Simulation summary

tetragonal CsAuI$_3$ perovskite in I4/mmm, #139 | vdW-DF3-opt2 | unit cell volume: 801.0 Å³ | number of atoms in the cell: 20 | volume per atom: 40.05 Å³
Ti$_2$V$_2$C$_3$ in R3m, #160 | WC | unit cell volume (hexagonal axes, 21 atoms): 219.9 Å³
ordered CdS$_{0.6}$Te$_{0.4}$ in R3m, #160 | Stillinger-Weber (force field) | unit cell volume (hexagonal axes, 30 atoms): 845.5 Å³
Hf$_2$Zr$_2$P in P$\bar{3}$m1, #164 | SevenNet-l3i5 (machine-learned potential) | unit cell volume: 110.2 Å³ | number of atoms in the cell: 5